## Sb$_3$AlNAs$_3$ [Cm]
MS-PBEl results
energy of formation: 0.16 eV/atom

## C$_{12}$H$_{24}$N$_2$O$_2$ [P2$_1$/c]
r2SCAN+rVV10 results
energy of formation: -0.24 eV/atom

## Fe$_2$Rh$_5$Pd [I4/mmm]
MACE-MPA-0 (machine-learned potential) results
energy of formation: -0.03 eV/atom

## sylvanite (AuAgTe$_4$)
SCAN results
remark: doubtful: it includes the strain energy of another functional's geometry
energy of formation: -0.12 eV/atom

## Pt$_8$Ge [I4/mmm]
SCAN+rVV10 results
remark: doubtful: it includes the strain energy of another functional's geometry
energy of formation: -0.10 eV/atom

## ZrSbSe$_4$ [C2/m]
r2SCAN+rVV10 results
energy of formation: -0.86 eV/atom

## MoMnNi2 [I4/mmm]
r2SCAN+rVV10 results
remark: doubtful
energy of formation: -0.03 eV/atom

## PbMg$_2$H$_6$ [P4/mmm]
LAK results
energy of formation: 0.01 eV/atom